DFT results

r2SCAN+rVV10 run on CuScSn2Se5 in #36 finished: Fermi-level density of states = 0.51 per eV per atom
r2SCAN meta-GGA run on La6AgGa2 in #71 finished: Fermi-level density of states = 0.91 per eV per atom
r2SCAN meta-GGA run on Fe5Al2SiB2 in Pm finished: Fermi-level density of states = 0.32 per eV per atom
r2SCAN meta-GGA run on α-ThSi2-type LaGe2 finished: Fermi-level density of states = 0.39 per eV per atom
r2SCAN meta-GGA run on RuRhIn2 in Fm-3m finished: Fermi-level density of states = 0.31 per eV per atom
r2SCAN meta-GGA run on Sr2IrGe in #38 finished: Fermi-level density of states = 0.48 per eV per atom
r2SCAN meta-GGA run on Zr4Ni3Pt in #25 finished: Fermi-level density of states = 0.48 per eV per atom
r2SCAN meta-GGA run on Y2MgSnC in #123 finished: Fermi-level density of states = 0.094 per eV per atom
r2SCAN meta-GGA run on Ba2GaAl7 in P-4m2 finished: Fermi-level density of states = 0.22 per eV per atom
r2SCAN meta-GGA run on Y4NiGe8 in #25 finished: Fermi-level density of states = 0.31 per eV per atom
r2SCAN meta-GGA run on FeCu5 in #38 finished: Fermi-level density of states = 0.49 per eV per atom
r2SCAN meta-GGA run on Y3Zn2Ga7 in #65 finished: Fermi-level density of states = 0.37 per eV per atom
r2SCAN meta-GGA run on Ca3LaIr2 in #12 finished: Fermi-level density of states = 0.52 per eV per atom
r2SCAN meta-GGA run on HfZr5 in P6/mmm finished: Fermi-level density of states = 0.76 per eV per atom
r2SCAN meta-GGA run on Mg7Pd2Ag in P3m1 finished: Fermi-level density of states = 0.37 per eV per atom
r2SCAN meta-GGA run on Pd8Sn2Se in #12 finished: Fermi-level density of states = 0.39 per eV per atom